Computed values

According to r2SCAN, the (100) surface of Sc2AuGa2 [P4/mbm] (top layer Sc, then Ga) has an outer atoms move out from slab middle (Sc) of -0.14 Å. At the r2SCAN level, the (103) surface of YRhGe2 [Immm] (top layer YGe2, then 2 Ge) shows an outer atoms move out from slab middle (Y) of -0.15 Å and an outer atoms move out from slab middle (Ge) of -0.05 Å. According to r²SCAN+U+rVV10, the (10-11) surface of Rb3W2Cl9 [P63/mmc] (top layer Cl, then Rb) has an outer atoms move out from slab middle (Cl) of -0.03 Å. According to r²SCAN+U, the (001) surface of Cs3MnO3 [P-1] (top layer O, then Cs) (remark: The ionisation energy lies outside the usual range, so it may be wrong) has an outer atoms move out from slab middle (O) of -0.11 Å. At the r2SCAN level, the (001) surface of Nb2Si [Pnma] (ending in Nb over Si) shows an outer atoms move out from slab middle (Nb) of -0.38 Å. At the r2SCAN level, the (010) surface of Ba2Cu2FeF12 [P-1] (ending in half a plane of F over half a plane of F, half a plane of Fe, half a plane of F, half a plane of F and F) shows an outer atoms move out from slab middle (F) of -0.24 Å. According to r2SCAN, the (100) surface of NbFe4Ru [F-43m] (top layer half a plane of Ru, then 2 Fe) has an outer atoms move out from slab middle (Ru) of -0.49 Å. According to r²SCAN+rVV10, the (210) surface of Ba2Ca2Bi2O [I4/mmm] (ending in Ba2Ca2Bi2O over Ba2Ca2Bi2O) has an outer atoms move out from slab middle (Ba) of 0.12 Å, an outer atoms move out from slab middle (Ca) of -0.34 Å, an outer atoms move out from slab middle (Bi) of -0.05 Å and an outer atoms move out from slab middle (O) of -0.39 Å. At the r2SCAN level, the (010) surface of Fe3Ge4 [C2/m] (ending in Fe3Ge4 over Fe3Ge4) shows an outer atoms move out from slab middle (Fe) of -0.04 Å and an outer atoms move out from slab middle (Ge) of 0.04 Å. According to r2SCAN, the (001) surface of La3CS2 [Fddd] (top layer half a plane of La2S2, then S, C, 2 La, 2 La, C, S and La2S2) has an outer atoms move out from slab middle (La) of -0.36 Å and an outer atoms move out from slab middle (S) of -0.09 Å. According to r²SCAN+rVV10, the (010) surface of CsEuBr3 [Pnma] (ending in half a plane of CsBr over Br) has an outer atoms move out from slab middle (Cs) of -0.26 Å and an outer atoms move out from slab middle (Br) of 0.07 Å. At the r2SCAN level, the (011) surface of CaZn2 [Imma] (top layer Ca, then Zn) shows an outer atoms move out from slab middle (Ca) of 0.02 Å. At the r2SCAN level, the (101) surface of YAuAl [Pnma] (ending in Y2Au over Al) shows an outer atoms move out from slab middle (Y) of -0.09 Å and an outer atoms move out from slab middle (Au) of -0.33 Å. According to r2SCAN, the (100) surface of Zr2PdSb3 [P-4m2] (top layer half a plane of ZrSb2, then ZrPdSb) has an outer atoms move out from slab middle (Zr) of -0.29 Å. According to r2SCAN, the (10-10) surface of ScAuGe [P63mc] (top layer AuGe, then 2 Sc) has an outer atoms move out from slab middle (Au) of -0.14 Å and an outer atoms move out from slab middle (Ge) of 0.04 Å. At the r2SCAN level, the (001) surface of Sr2WO5 [Pnma] (top layer Sr, then O) shows an outer atoms move out from slab middle (Sr) of -0.29 Å.